DFT results

1. Ba₂Ti₃Ru₄O₁₈ in P2₁/c: r²SCAN shifted to the HSE06 gap refractive index n (λ → ∞) 2.73, electronic dielectric constant 7.46, real refractive index (589 nm) 3.23, zero-frequency electronic birefringence Δn(0) 0.214, birefringence Δn at 589 nm 0.477, direct absorption onset at α = 1 μm⁻¹ 1.87 eV
2. CaNi₃(P₂O₇)₂ in P2₁/c: r²SCAN+U shifted to the HSE06 gap refractive index n (λ → ∞) 1.70, electronic dielectric constant 2.91, real refractive index (589 nm) 1.72, zero-frequency electronic birefringence Δn(0) 0.014, birefringence Δn at 589 nm 0.015, Abbe number Vd 66